{"compound": "trigonal Si6C5Sn", "space_group": "P3m1", "system": "at a pressure of 1.5 GPa", "method": "rev-vdW-DF2", "electronic density of states near the Fermi level (within about 0.4 eV) [states/eV per atom]": 0.246}
{"compound": "orthorhombic Ba2MnSe4", "space_group": "Fmmm", "system": "-2% axial strain in the [100] direction", "method": "r2SCAN", "remark": "not the ground state", "V/N [Å³/atom]": 28.2}
{"compound": "BeHgSnSe4", "space_group": "I-4", "method": "PET-OMAD-S (machine-learned potential)", "Hill-averaged shear modulus GH [GPa]": 19.44, "Young's modulus (Voigt–Reuss–Hill average) [GPa]": 49.59, "elastic stiffness coefficient c11 [GPa]": 52.44, "elastic stiffness coefficient c12 [GPa]": 22.94, "elastic stiffness coefficient c13 [GPa]": 31.95, "elastic stiffness coefficient c33 [GPa]": 54.88}
{"compound": "orthorhombic Zn2Hf2BiSb", "space_group": "Imma", "method": "HSE06", "V/N [Å³/atom]": 21.8}
{"compound": "tetragonal HfTiV2Ge2", "space_group": "I4mm", "method": "r2SCAN", "V/N [Å³/atom]": 15.9}
{"compound": "V2MoO8", "space_group": "Cmm2", "system": "+1% biaxial strain in the (001) plane", "method": "HSE06", "calculated minimum direct band gap [eV]": 2.551}
{"compound": "monoclinic arsenic selenide", "observed": "band gap 1.8 eV", "method": "HSE06", "calculated E_gap [eV]": 2.07}
{"compound": "monoclinic Ca4SiN4", "space_group": "P21/c", "system": "sulfur incorporated on the nitrogen sublattice (S_N), Wyckoff position 4e at (0.4, 0.53, 0.6)", "method": "r²SCAN with HSE06 band edges", "remark": "further charges may be stable", "ε(+/0) − Ev [eV]": 2.43, "Ec − ε(+/0) [eV]": 0.03}
{"compound": "Ag2Ga2SSe3", "space_group": "C2", "system": "+1.6% biaxial strain in the (001) plane", "method": "PBEsol", "strain energy [meV per atom]": 2.812, "mean in-plane stress σ∥ (positive = tensile) [GPa]": 1.221}
{"compound": "cubic K2NaTlF6", "space_group": "Fm-3m", "method": "r2SCAN", "Pugh ratio (K/G)": 2.06, "vl [km/s]": 4.11, "transverse speed of sound [km/s]": 2.23, "Debye sound velocity vD [km/s]": 2.49, "Debye temperature (ΘD) [K]": 292, "glass limit of κ_lat [W m-1 K-1]": 0.74}
{"compound": "rhombohedral Ni3Cu2", "space_group": "R-3m", "method": "r2SCAN", "reflectance at 450 nm [%]": 65, "reflectance at 550 nm [%]": 67, "reflectance at 633 nm [%]": 70, "reflectance at 650 nm [%]": 71}
{"compound": "TiRuRhGa", "space_group": "F-43m", "method": "r2SCAN", "average Bader volume of Ti [Å^3]": 8.8, "average Bader volume of Ru [Å^3]": 17.5, "average Bader volume of Rh [Å^3]": 17.4, "average Bader volume of Ga [Å^3]": 11.7}
{"compound": "GaSe on GaGeTe", "method": "r²SCAN+rVV10 with HSE06 band edges", "CBO (GaSe − GaGeTe) [eV]": 0.348}
{"compound": "Y5Mg4In", "space_group": "P4/mmm", "method": "r2SCAN", "B0 [GPa]": 47}
{"compound": "tetragonal Sr2IrPt3Si4", "space_group": "P-4m2", "method": "r2SCAN", "V/N [Å³/atom]": 18.0}
{"compound": "cubic Cs2PaUSe6", "space_group": "Fm-3m", "method": "r²SCAN+rVV10", "Cs 5p orbital occupancy per atom": 6.0, "occupied Cs 5p band center relative to the valence band maximum [eV]": -7.84, "Pa 6d orbital occupancy per atom": 2.8, "Pa 5f orbital occupancy per atom": 1.7, "occupied Pa 5f band center relative to the valence band maximum [eV]": -1.57, "U 6d orbital occupancy per atom": 2.7}
{"compound": "B2 TiOs", "space_group": "Pm-3m", "method": "PBEsol+SOC", "critical temperature for superconductivity with Coulomb parameter μ* = 0.10 [K]": 0.00, "critical temperature for superconductivity with Coulomb parameter μ* = 0.16 [K]": 0.00}
{"compound": "orthorhombic Cd2SiAs4", "space_group": "Pnma", "method": "r2SCAN", "temperature derivative of the energy gap at 300 K [meV/K]": -0.32, "zero-point renormalisation (ZPR) of Eg [meV]": -42, "Eg(300 K) − Eg(static lattice) [meV]": -116, "band gap shift ΔEg at 300 K relative to 0 K [meV]": -74, "Tr(ε∞)/3": 12.70}
{"compound": "tetragonal La2AsO2", "space_group": "I4/mmm", "method": "PBEsol", "lowest zone-center optical phonon frequency (negative if imaginary) [cm⁻¹]": 78.85}
{"compound": "monoclinic Sm2NBr2Cl", "space_group": "C2/m", "method": "r²SCAN+rVV10", "V/N [Å³/atom]": 24.8}
{"compound": "orthorhombic ordered CdTe0.25Se0.75", "space_group": "Pmm2", "system": "selenium vacancy (V_Se), at (0, 0.26, 0.78), Wyckoff 2g, synthesis conditions most conducive to this defect", "method": "r²SCAN+rVV10 with HSE06 band edges", "remark": "further charges may be stable", "formation energy with the Fermi level at midgap [eV]": 1.35}
{"compound": "BaFe2Se3", "space_group": "Pnma", "method": "BLYP", "remark": "in its own antiferromagnetic order", "magnetic moment [μB per atom]": 0.00}
{"compound": "rhombohedral Ag3TeS3I", "space_group": "R3m", "method": "r²SCAN+rVV10 shifted to the HSE06 gap", "index of refraction at 589 nm for light polarized perpendicular to the c-axis": 3.14, "refractive index along the c axis at 589 nm": 2.99}
{"compound": "amorphous Ge30Si30Se40", "method": "r²SCAN+rVV10", "remark": "a learned potential made the glass", "average Born dynamical charge of germanium [e]": 0.94, "average Born dynamical charge of selenium [e]": -1.64, "average Born dynamical charge of silicon [e]": 1.23}